DFT results

According to r²SCAN with HSE06 band edges, Mg substituting for Y (Mg_Y) in SrY2Si3O10 (space group P-1) (site 2i at 0.34 0.24 0.69) (remark: further charges may be stable) has a zero-phonon line for electron capture in charge state 0 of 4.94 eV, a reorganization energy for electron capture by the q = 0 defect of 1.37 eV, an average phonon energy ⟨ħω⟩ for electron trapping at a defect of charge 0 of 73 meV, a HR factor S, lower limit (e⁻ capture, charge state 0) of 18.9, a classical barrier height E_b for radiationless electron capture at defect charge 0 of 2.32 eV and a photoluminescence peak energy for radiative recombination of a conduction-band electron with the defect in charge state 0 of 3.57 eV.

According to r²SCAN with HSE06 band edges, Nd substituting for Ca (Nd_Ca) in Ba2CaF6 (space group Immm) (remark: further charges may be stable) has an E_ZPL (hole capture, initial charge 0) of 7.68 eV, a Franck–Condon relaxation energy on hole trapping by the 0 charge state of 1.53 eV, a ⟨ħω⟩ (h⁺ capture, initial q = 0) of 36 meV, a lower bound on the electron–phonon coupling strength (Huang–Rhys S) for hole capture at defect charge 0 of 42.8, a classical hole capture barrier from the configuration coordinate diagram (initial charge 0) of 6.16 eV and a peak emission energy E_em for hole capture at charge 0 (if radiative) of 6.15 eV.

At the r²SCAN with HSE06 band edges level, Ge on the Li site (Ge_Li) in Li2SrGeS4 (space group I-42m) (remark: further charges may be stable) shows an E_ZPL (hole capture, initial charge 0) of 2.53 eV, a Franck–Condon relaxation energy on hole trapping by the 0 charge state of 0.93 eV, a ⟨ħω⟩ (h⁺ capture, initial q = 0) of 20 meV, a lower bound on the electron–phonon coupling strength (Huang–Rhys S) for hole capture at defect charge 0 of 45.7, a classical hole capture barrier from the configuration coordinate diagram (initial charge 0) of 0.68 eV and a peak emission energy E_em for hole capture at charge 0 (if radiative) of 1.60 eV.

At the r²SCAN with HSE06 band edges level, S on F's site in CaF2 (space group Fm-3m) (remark: further charges may be stable) shows an E_ZPL (hole capture, initial charge -1) of 4.83 eV, a Franck–Condon relaxation energy on hole trapping by the -1 charge state of 1.42 eV, a ⟨ħω⟩ (h⁺ capture, initial q = -1) of 46 meV, a lower bound on the electron–phonon coupling strength (Huang–Rhys S) for hole capture at defect charge -1 of 30.8, a classical hole capture barrier from the configuration coordinate diagram (initial charge -1) of 2.05 eV and a peak emission energy E_em for hole capture at charge -1 (if radiative) of 3.41 eV.

According to r²SCAN with HSE06 band edges, N on O's site in K2Zn(H2P2O7)2·2H2O (space group P-1) (site 2i at 0.24 0.49 0.83) has a zero-phonon line for electron capture in charge state 0 of 4.53 eV, a reorganization energy for electron capture by the q = 0 defect of 1.74 eV, an average phonon energy ⟨ħω⟩ for electron trapping at a defect of charge 0 of 150 meV, a classical barrier height E_b for radiationless electron capture at defect charge 0 of 1.12 eV, a photoluminescence peak energy for radiative recombination of a conduction-band electron with the defect in charge state 0 of 2.79 eV and a photoluminescence linewidth at 300 K for recombination of a conduction-band electron with the defect in charge state 0 of 1.21 eV.

At the DD-RSH-CAM level, Br on C's site in C (space group Fd-3m) shows an E_ZPL (hole capture, initial charge 0) of 3.21 eV, a Franck–Condon relaxation energy on hole trapping by the 0 charge state of 0.60 eV, a ⟨ħω⟩ (h⁺ capture, initial q = 0) of 78 meV, a lower bound on the electron–phonon coupling strength (Huang–Rhys S) for hole capture at defect charge 0 of 7.7, a classical hole capture barrier from the configuration coordinate diagram (initial charge 0) of 2.82 eV and a peak emission energy E_em for hole capture at charge 0 (if radiative) of 2.60 eV.

At the r²SCAN with HSE06 band edges level, a native Si interstitial (Si_i) in Ga2SiS (space group I-42d) shows a zero-phonon line for electron capture in charge state +1 of 1.12 eV, a reorganization energy for electron capture by the q = +1 defect of 0.13 eV, an average phonon energy ⟨ħω⟩ for electron trapping at a defect of charge +1 of 26 meV, a HR factor S, lower limit (e⁻ capture, charge state +1) of 5.1, a classical barrier height E_b for radiationless electron capture at defect charge +1 of 1.85 eV and a photoluminescence peak energy for radiative recombination of a conduction-band electron with the defect in charge state +1 of 0.99 eV.

According to r²SCAN+rVV10 with HSE06 band edges, an Y-site vacancy (V_Y) in yttrium(III) selenide (space group Fddd) (site 16g at 0.12 0.12 0.38) (remark: further charges may be stable) has a zero-phonon line for electron capture in charge state -2 of 1.02 eV, a reorganization energy for electron capture by the q = -2 defect of 0.41 eV, an average phonon energy ⟨ħω⟩ for electron trapping at a defect of charge -2 of 22 meV, a HR factor S, lower limit (e⁻ capture, charge state -2) of 19.0, a classical barrier height E_b for radiationless electron capture at defect charge -2 of 0.22 eV and a photoluminescence peak energy for radiative recombination of a conduction-band electron with the defect in charge state -2 of 0.60 eV.

According to r²SCAN with HSE06 band edges, Ba substituting for Cs (Ba_Cs) in cesium nitrite (space group P3121) (remark: further charges may be stable) has an E_ZPL (hole capture, initial charge 0) of 2.18 eV, a Franck–Condon relaxation energy on hole trapping by the 0 charge state of 1.22 eV, a ⟨ħω⟩ (h⁺ capture, initial q = 0) of 98 meV, a peak emission energy E_em for hole capture at charge 0 (if radiative) of 0.97 eV and an emission linewidth at 300 K for hole capture by the 0 charge state of 0.83 eV.

According to r²SCAN with HSE06 band edges, O substituting for F (O_F) in CaSnF6 (space group R-3) has an E_ZPL (hole capture, initial charge -1) of 5.00 eV, a Franck–Condon relaxation energy on hole trapping by the -1 charge state of 1.66 eV, a ⟨ħω⟩ (h⁺ capture, initial q = -1) of 49 meV, a lower bound on the electron–phonon coupling strength (Huang–Rhys S) for hole capture at defect charge -1 of 34.1, a classical hole capture barrier from the configuration coordinate diagram (initial charge -1) of 1.67 eV and a peak emission energy E_em for hole capture at charge -1 (if radiative) of 3.34 eV.

According to r²SCAN with HSE06 band edges, Mg on Ga's site in GaAl7O12 (space group R-3) (remark: further charges may be stable) has a zero-phonon line for electron capture in charge state 0 of 5.88 eV, a reorganization energy for electron capture by the q = 0 defect of 1.37 eV, an average phonon energy ⟨ħω⟩ for electron trapping at a defect of charge 0 of 75 meV, a HR factor S, lower limit (e⁻ capture, charge state 0) of 18.2, a classical barrier height E_b for radiationless electron capture at defect charge 0 of 3.71 eV and a photoluminescence peak energy for radiative recombination of a conduction-band electron with the defect in charge state 0 of 4.51 eV.

According to r²SCAN+rVV10 with HSE06 band edges, F substituting for Se (F_Se) in TeSe5 (space group C2) (site 4c at 0.11 0.62 0.82) has an E_ZPL (hole capture, initial charge -1) of 0.80 eV, a Franck–Condon relaxation energy on hole trapping by the -1 charge state of 0.25 eV, a ⟨ħω⟩ (h⁺ capture, initial q = -1) of 14 meV, a lower bound on the electron–phonon coupling strength (Huang–Rhys S) for hole capture at defect charge -1 of 18.1, a classical hole capture barrier from the configuration coordinate diagram (initial charge -1) of 0.31 eV and a peak emission energy E_em for hole capture at charge -1 (if radiative) of 0.55 eV.

According to r²SCAN+rVV10 with HSE06 band edges, Te on the Cd site (Te_Cd) in CdBeTe2 (space group I-42d) has an E_ZPL (hole capture, initial charge -1) of 1.53 eV, a Franck–Condon relaxation energy on hole trapping by the -1 charge state of 0.67 eV, a ⟨ħω⟩ (h⁺ capture, initial q = -1) of 15 meV, a classical hole capture barrier from the configuration coordinate diagram (initial charge -1) of 0.28 eV, a peak emission energy E_em for hole capture at charge -1 (if radiative) of 0.87 eV and an emission linewidth at 300 K for hole capture by the -1 charge state of 0.44 eV.

According to r²SCAN with HSE06 band edges, Te on the vanadium site (Te_V) in V2Te2O9 (space group P21/c) (site 4e at -0.0 0.25 0.04) has an E_ZPL (hole capture, initial charge 0) of 2.28 eV, a Franck–Condon relaxation energy on hole trapping by the 0 charge state of 0.67 eV, a ⟨ħω⟩ (h⁺ capture, initial q = 0) of 73 meV and a peak emission energy E_em for hole capture at charge 0 (if radiative) of 1.61 eV.

According to r²SCAN+rVV10 with HSE06 band edges, a native Sn interstitial (Sn_i) in tin monoxide (space group Pmn21) (remark: further charges may be stable) has an E_ZPL (hole capture, initial charge +1) of 1.07 eV, a Franck–Condon relaxation energy on hole trapping by the +1 charge state of 0.20 eV, a ⟨ħω⟩ (h⁺ capture, initial q = +1) of 39 meV, a classical hole capture barrier from the configuration coordinate diagram (initial charge +1) of 0.92 eV, a peak emission energy E_em for hole capture at charge +1 (if radiative) of 0.87 eV and an emission linewidth at 300 K for hole capture by the +1 charge state of 0.26 eV.

At the r²SCAN+rVV10 with HSE06 band edges level, Cl substituting for S (Cl_S) in Cs2Ni3S4 (space group P63/mmc) (site 4e at 0 0 0.15) (remark: further charges may be stable) shows a zero-phonon line for electron capture in charge state +1 of 1.33 eV, a reorganization energy for electron capture by the q = +1 defect of 0.37 eV, an average phonon energy ⟨ħω⟩ for electron trapping at a defect of charge +1 of 26 meV, a HR factor S, lower limit (e⁻ capture, charge state +1) of 14.6, a classical barrier height E_b for radiationless electron capture at defect charge +1 of 0.61 eV and a photoluminescence peak energy for radiative recombination of a conduction-band electron with the defect in charge state +1 of 0.95 eV.